DFT results

Within HSE06 hybrid DFT, Hf substituting for Ti (site 4 of 5) in Ti$_5$VC$_2$N$_4$ [Cm] (substituted fraction x = 1/15) (remark: doubtful: it includes the strain energy of another functional's geometry) is found to have a ΔE$_{sub}$ of 0.16 eV.

Within DFT (PBEsol), Al substituting for Ga in AgCd$_2$GaTe$_4$ [I$\bar{4}$2m] (substituted fraction x = 1/4) is found to have a ΔE$_{sub}$ of -0.32 eV.

Within DFT-LDA, Hg substituting for Ag in AgAlS$_2$ [P3m1] (substituted fraction x = 1/9) (remark: doubtful: it includes the strain energy of another functional's geometry) is found to have a ΔE$_{sub}$ of 0.72 eV.

Within vdW-DF-cx, Mn substituting for Ni in ScNi4Ga [F-43m] (1 in 16) (remark: doubtful: it includes the strain energy of another functional's geometry) is found to have a ΔE$_{sub}$ of 0.56 eV.

Within vdW-DF3-opt2, Si substituting for Al in InAlAs$_2$ [P3m1] (substituted fraction x = 1/9) (remark: doubtful: it includes the strain energy of another functional's geometry) is found to have a ΔE$_{sub}$ of 1.66 eV.

Sb substituting for S in TiPt$_2$SSe$_5$ [P3m1] (substituted fraction x = 1/4) was studied in r2SCAN+D3(BJ), where its ΔE$_{sub}$ equals 0.51 eV.

Within HSE06+D3(BJ), Cl substituting for S (site 2 of 2) in SeS [P2$_1$2$_1$2$_1$] (substituted fraction x = 1/16) (remark: doubtful: it includes the strain energy of another functional's geometry) is found to have a ΔE$_{sub}$ of 0.56 eV.

Within HSE06 hybrid DFT, W substituting for In in AgInSe$_2$ [R$\bar{3}$m] (substituted fraction x = 1/7) (remark: doubtful: it includes the strain energy of another functional's geometry) is found to have a ΔE$_{sub}$ of 2.50 eV.

Bi substituting for Se in Mg$_4$SeTe$_3$ [R3m] (substituted fraction x = 1/4) was studied in mBEEF (remark: doubtful: it includes the strain energy of another functional's geometry), where its ΔE$_{sub}$ equals 3.53 eV.

Sb substituting for Bi in YSc$_2$CBi [P2/m] (substituted fraction x = 1/6) was studied in DFT (PBEsol), where its ΔE$_{sub}$ equals -0.50 eV.

Within PET-OMat-S+D3(BJ) (machine-learned potential), In substituting for Ti (site 2 of 2) in Sr2Ti3O8 [C2/m] (1 in 6) is found to have a ΔE$_{sub}$ of 6.43 eV.

Au substituting for Ni in Ni3Sn-type Ni$_3$In (substituted fraction x = 1/18) was studied in DFT-LDA (remark: doubtful: it includes the strain energy of another functional's geometry), where its ΔE$_{sub}$ equals 0.17 eV.

Pd substituting for V in D022 VAl3 [I4/mmm] (1 in 9) was studied in r2SCAN meta-GGA, where its ΔE$_{sub}$ equals 0.25 eV.

Within r2SCAN meta-GGA, Cl substituting for F (next to 1 Zn) in Fr$_2$ZnF$_4$ [I4/mmm] (substituted fraction x = 1/20) is found to have a ΔE$_{sub}$ of 2.13 eV.

S substituting for C in V2AlC MAX phase [P63/mmc] (1 in 8) was studied in r2SCAN+D3(BJ), where its ΔE$_{sub}$ equals 1.47 eV.

P substituting for Te (site 1 of 2) in Y8GaTe4S3 [R-3m] (1 in 8) was studied in DFT (PBEsol), where its ΔE$_{sub}$ equals -0.42 eV.

Within r2SCAN meta-GGA, Br substituting for S (site 1 of 3) in Cu2CdSnS4 [Pmn21] (1 in 16) is found to have a ΔE$_{sub}$ of 0.65 eV.

Within DFT (PBEsol), Hg substituting for Ag (3-fold site) in Ag2BiO3 [Pnn2] (1 in 8) is found to have a ΔE$_{sub}$ of -0.05 eV.

Se substituting for Br (3-fold site) in Cs$_3$Li$_2$Br$_5$ [Cm] (substituted fraction x = 1/15) was studied in WC (remark: doubtful: it includes the strain energy of another functional's geometry), where its ΔE$_{sub}$ equals 2.98 eV.

Within DFT (PBEsol), Nb substituting for Ti (site 2 of 2) in TiTaRu$_2$ [Cmmm] (substituted fraction x = 1/6) is found to have a ΔE$_{sub}$ of 1.28 eV.

Sc substituting for Hf in HfPtNiZn [I$\bar{4}$m2] (substituted fraction x = 1/8) was studied in r2SCAN meta-GGA, where its ΔE$_{sub}$ equals -0.27 eV.

Ce substituting for W in scheelite-type BaWO$_4$ (substituted fraction x = 1/4) was studied in DFT (PBEsol), where its ΔE$_{sub}$ equals 3.03 eV.

Pb substituting for Ga (site 3 of 3) in GaAlP2 [C2] (1 in 9) was studied in DFT-LDA (remark: doubtful: it includes the strain energy of another functional's geometry), where its ΔE$_{sub}$ equals 2.11 eV.

Within DFT (PBEsol), Ba_Rb in rhombohedral RbLaTl2Br6 [R3, #146] (substituted fraction x = 1/4) is found to have a ΔE$_{sub}$ of 0.44 eV.

Within HSE06 hybrid DFT, Ge substituting for Al (next to 4 As) in GaAl3P2As2 [P-4m2] (1 in 12) is found to have a ΔE$_{sub}$ of 2.15 eV.

Within DFT-LDA, Al substituting for Cd (site 3 of 4) in Cd$_4$Hg$_3$Te$_7$ [C2] (substituted fraction x = 1/8) (remark: doubtful: it includes the strain energy of another functional's geometry) is found to have a ΔE$_{sub}$ of 0.51 eV.

Within HSE06 hybrid DFT, Ta substituting for Ti (site 2 of 2) in Ti$_4$InC$_2$P [P$\bar{6}$m2] (substituted fraction x = 1/16) is found to have a ΔE$_{sub}$ of 0.20 eV.

Within r2SCAN+rVV10, Mn substituting for Si in C40 CrSi$_2$ [P6$_2$22] (substituted fraction x = 1/18) (remark: doubtful: it includes the strain energy of another functional's geometry) is found to have a ΔE$_{sub}$ of 0.89 eV.

Within HSE06 hybrid DFT, Au substituting for Hg in wurtzite-stannite Ag$_2$HgSnSe$_4$ (substituted fraction x = 1/4) (remark: doubtful: it includes the strain energy of another functional's geometry) is found to have a ΔE$_{sub}$ of 1.46 eV.

Si substituting for C (site 1 of 2) in Hf4C3O [Cmmm] (1 in 12) was studied in HSE06 hybrid DFT, where its ΔE$_{sub}$ equals 4.38 eV.

Within SCAN+rVV10, Cl substituting for Te (site 4 of 4) in HfSnS2Te2 [P3m1] (1 in 12) (remark: doubtful: it includes the strain energy of another functional's geometry) is found to have a ΔE$_{sub}$ of -1.39 eV.

Within OFR2, Sb substituting for Si in CaSiN2 [I-42d] (1 in 16) (remark: doubtful: it includes the strain energy of another functional's geometry) is found to have a ΔE$_{sub}$ of 5.88 eV.